DFT results

r2SCAN+rVV10 predicts that CaHf2SnS6 (P21/m) has a unit cell volume of 448.0 Å³ and a number of atoms in the cell of 20.
PW91 gives FeMnO6Sr2 (#123) a volume of the conventional unit cell of 114.9 Å³ and a number of atoms in the cell of 10.
r2SCAN+rVV10 gives LiN2OYZr (#44) a unit cell volume of 151.9 Å³ and a number of formula units Z of 2.
r2SCAN predicts that Y2Cu(SO4)2(TeO3)2 (P-1) has a cell volume of 280.1 Å³ and a number of formula units Z of 1.
r2SCAN predicts that AlCu2GaNi2Ru2 (#99) has a volume of the unit cell (8 atoms) of 97.67 Å³ and a volume per atom of 12.21 Å³.
PET-OMAD-S (machine-learned potential) predicts that BiNSr3 (#221) has a cell volume of 138.2 Å³, a number of atoms in the cell of 5 and a volume per atom of 27.63 Å³.
PBE predicts that AuBiO6Sn2 (#25) has a unit-cell volume of 144.6 Å³ and a number of formula units Z of 1.
PBEsol predicts that TaTiRu3 (Cmcm) has a unit-cell volume of 294.6 Å³ and a number of formula units Z of 4.
TPSS gives fcc titanium a conventional cell volume of 67.43 Å³, a number of atoms in the cell of 4 and a volume per atom of 16.86 Å³.
SevenNet-0 (machine-learned potential) predicts that Cd2Li2PSb (#160) has a unit-cell volume (hexagonal axes, 18 atoms) of 401.8 Å³ and a volume per atom of 22.32 Å³.
HSE06 predicts that La3Te2S (P-3m1) has a unit cell volume (Z = 1) of 183.7 Å³ and a volume per atom of 30.62 Å³.
PBE predicts that InGa2Al2As5 (R3m) has a conventional cell volume (hexagonal axes) of 750.2 Å³, a number of formula units Z of 3 and a volume per atom of 25.01 Å³.
EAM (force field) gives Co5Fe3Pt (#44) a unit cell volume (18 atoms) of 206.1 Å³.
r2SCAN predicts that NbP2Ta (#174) has a volume of the unit cell of 216.7 Å³ and a number of formula units Z of 3.
PBEsol predicts that MoS8Sn3 (#166) has a unit-cell volume (hexagonal axes, Z = 3) of 815.7 Å³ and a volume per atom of 22.66 Å³.
PET-OMAD-S (machine-learned potential) predicts that Bi3Ca5 (#193) has a volume of the unit cell (16 atoms) of 502.5 Å³.
r2SCANh gives stannite copper cadmium tin sulphide a conventional cell volume of 338.7 Å³ and a number of atoms in the cell of 16.
r2SCAN predicts that CSi7 (#166) has a unit-cell volume (hexagonal axes) of 885.7 Å³, a number of atoms in the cell of 48 and a volume per atom of 18.45 Å³.
r2SCAN predicts that Sr3FeMoO7 (I4mm) has a unit cell volume of 320.6 Å³ and a number of formula units Z of 2.
r2SCAN gives SC16 gallium monoarsenide a conventional cell volume of 337.4 Å³ and a number of atoms in the cell of 16.
r2SCAN predicts that CoGe8Ir2Ni (#139) has a volume of the unit cell of 385.8 Å³ and a number of atoms in the cell of 24.
r2SCAN+D3(BJ) predicts that δ-gallium monoselenide (#186) has a volume of the unit cell (Z = 8) of 393.0 Å³.
r2SCAN+rVV10 gives Bi2Pt2Sr (#11) a unit-cell volume of 251.9 Å³ and a number of formula units Z of 2.
LDA predicts that rock-salt yttrium monosulphide (#225) has a conventional cell volume (8 atoms) of 159.3 Å³ and a volume per atom of 19.92 Å³.
HSE06 gives Pb6SSeTe4 (#8) a unit cell volume (Z = 2) of 781.4 Å³.
PBEsol predicts that BBe2F2FrO3 (#155) has a conventional cell volume (hexagonal axes) of 377.5 Å³, a number of formula units Z of 3 and a volume per atom of 13.98 Å³.
r2SCAN predicts that dimanganese phosphide (#129) (remark: not the ground state) has a unit cell volume (Z = 2) of 74.08 Å³ and a volume per atom of 12.35 Å³.
PBEsol predicts that Al2GaInP4 (#121) has a unit cell volume of 343.4 Å³, a number of formula units Z of 2 and a volume per atom of 21.46 Å³.
r2SCAN+D3(BJ) predicts that TaTe2 (R3m) has a unit cell volume (hexagonal axes) of 244.1 Å³ and a number of atoms in the cell of 9.
PBEsol gives C6HfMo2Ti4Zr (#6) a volume of the unit cell of 166.7 Å³ and a number of formula units Z of 1.
PBE predicts that Mn2SeTe (#115) (remark: not the ground state) has a unit cell volume (4 atoms) of 116.9 Å³ and a volume per atom of 29.22 Å³.
PET-OMAD-S (machine-learned potential) predicts that Ga3Al2As2P3 (Cm) has a cell volume V of 424.2 Å³ and a number of atoms in the cell of 20.